At the PBEsol level, Ga3ZnLa (I4mm) shows a resistivity ρ at 300 K of 21.4 μΩ-cm.

At the r²SCAN with spin–orbit coupling level, NiCo3Fe2 (Cmmm) shows a spin-only saturation magnetization μ₀M_s of 2.07 T.